DFT results

Q: What does r2SCAN give for Ti₂Bi₅O₁₂ (space group No. 12)?
A: The cell volume (38 atoms) is 533.4 Å³.

Q: What does r2SCAN give for tetragonal SrSnO₃ (remark: doubtful)?
A: The unit cell volume (20 atoms) is 265.3 Å³.

Q: What does PET-OMAD-S (machine-learned potential) give for AgCuZnSnTe₄ (space group No. 40)?
A: The unit cell volume is 949.7 Å³ and the number of atoms in the cell is 32.

Task: estimate the r2SCAN result for CaLa₂PdAu₅In₃ (space group No. 119).
Answer: unit cell volume 537.6 Å³ and number of formula units Z 2

Q: What does r2SCAN give for Sc8MoB12O3 (space group P-3m1)?
A: The cell volume V (24 atoms) is 241.7 Å³.

Task: estimate the r2SCAN result for TaIBr4 (space group P-1).
Answer: unit-cell volume (12 atoms) 432.6 Å³

Q: What does r2SCAN give for 3C-SiC (space group No. 216)?
A: The volume of the conventional unit cell (Z = 4) is 83.08 Å³.

Q: What does r2SCAN give for K₂SrZn₂Se₄ (space group No. 12)?
A: The unit cell volume is 513.3 Å³, the number of formula units Z is 2 and the volume per atom is 28.52 Å³.

Q: What does HSE06 give for Gd₂Y₂HO₄TeF (space group No. 119)?
A: The unit cell volume is 356.4 Å³ and the number of formula units Z is 2.

Task: estimate the PBE result for In₃Au₅Se₄ (space group No. 12).
Answer: volume of the conventional unit cell 652.2 Å³, number of atoms in the cell 24 and volume per atom 27.18 Å³

Task: estimate the vdW-DF-cx result for MgHgTe₂ (space group No. 115).
Answer: unit cell volume 137.8 Å³, number of atoms in the cell 4 and volume per atom 34.45 Å³

Task: estimate the PBE result for Si₄GeSn₃ (space group No. 8).
Answer: volume of the conventional unit cell 419.5 Å³ and number of atoms in the cell 16

Task: estimate the SOGGA11 result for Sn₃Si₃Ge₂ (space group No. 8).
Answer: volume of the unit cell 415.2 Å³, number of formula units Z 2 and volume per atom 25.95 Å³

Task: estimate the PBE result for CrGeO₄ (space group No. 65).
Answer: unit cell volume 117.3 Å³ and number of atoms in the cell 12

Q: What does PBEsol give for Sr2HfNbO6 (space group P4/mmm)?
A: The unit-cell volume (10 atoms) is 133.7 Å³.

Task: estimate the vdW-DF2 result for Mg₃SnO (space group No. 221).
Answer: cell volume (5 atoms) 86.83 Å³

Q: What does PBEsol give for NbZrRuC (space group No. 187)?
A: The unit-cell volume is 114.1 Å³ and the number of atoms in the cell is 8.

Task: estimate the HSE06 result for SrTiPt2Sn (space group I-4m2).
Answer: unit cell volume (Z = 2) 214.5 Å³

Q: What does PBEsol give for Sr₃Pd₂Ge₄ (space group No. 12)?
A: The volume of the unit cell (Z = 2) is 431.8 Å³.

Q: What does SevenNet-l3i5+D3(BJ) (machine-learned potential) give for SiS₂ (space group No. 14)?
A: The conventional cell volume (12 atoms) is 267.6 Å³.

Task: estimate the SevenNet-0 (machine-learned potential) result for OsP₄ (space group No. 20).
Answer: unit cell volume 315.4 Å³, number of formula units Z 4 and volume per atom 15.77 Å³

Task: estimate the r2SCAN result for WMoN (space group P2/m).
Answer: cell volume V 72.03 Å³, number of formula units Z 2 and volume per atom 12.00 Å³

Q: What does HSE06 give for HfZrTa₄Mo₂C₆ (space group No. 6)?
A: The unit-cell volume is 172.1 Å³, the number of formula units Z is 1 and the volume per atom is 12.29 Å³.

Q: What does PBEsol give for ScGa₄AlSb₆ (space group No. 156)?
A: The cell volume is 355.5 Å³, the number of formula units Z is 1 and the volume per atom is 29.63 Å³.

Task: estimate the revPBE result for tetragonal CaWO₄.
Answer: unit-cell volume (24 atoms) 337.4 Å³ and volume per atom 14.06 Å³

Task: estimate the r2SCAN result for ZrAsSe (space group No. 71).
Answer: conventional cell volume (Z = 4) 247.9 Å³

Task: estimate the SevenNet-0 (machine-learned potential) result for orthorhombic CaZrO₃.
Answer: conventional cell volume (20 atoms) 266.5 Å³

Q: What does rVV10 give for BBr₃ (space group No. 176)?
A: The volume of the unit cell is 235.3 Å³ and the number of formula units Z is 2.

Task: estimate the MACE-MPA-0 (machine-learned potential) result for TiTa2Ru5Al2 (space group P4/mmm).
Answer: volume of the conventional unit cell (Z = 1) 147.4 Å³

Task: estimate the PBEsol result for Hf₂MnNi (space group No. 71).
Answer: unit cell volume 122.0 Å³ and number of atoms in the cell 8

Task: estimate the r2SCAN result for LaCo₂SiGe (space group No. 107).
Answer: unit cell volume (10 atoms) 165.1 Å³

Q: What does r2SCAN give for VMoF₆ (space group No. 148)?
A: The unit cell volume (hexagonal axes) is 316.1 Å³ and the number of formula units Z is 3.